Computed values

Formula & Symmetry & Method & Result \\
\hline
CoZrAs & F-43m & LDA & cell volume 187.3 Å³; number of atoms in the cell 12 \\
TlAgW2O8 & P2 & r²SCAN & cell volume 154.8 Å³; number of formula units Z 1 \\
L12 CuAu3 & - & HISS & cell volume 64.98 Å³; number of formula units Z 1 \\
Ga2CoSe4 & I-42m & r²SCAN & cell volume 333.0 Å³; number of formula units Z 2 \\
La4CoPt & C2/c & r²SCAN & cell volume 713.5 Å³; number of atoms in the cell 24 \\
V6GeAs & Pm-3 & r2SCAN+rVV10 & cell volume 104.4 Å³; number of formula units Z 1; volume per atom 13.05 Å³ \\
PtCo2Fe & Fm-3m & GGA-PBE & cell volume (Z = 4) 202.5 Å³ \\
Mn3NiLi2O8 & R-3m & r2SCAN+U & cell volume (hexagonal axes) 410.8 Å³; number of atoms in the cell 42; volume per atom 9.780 Å³ \\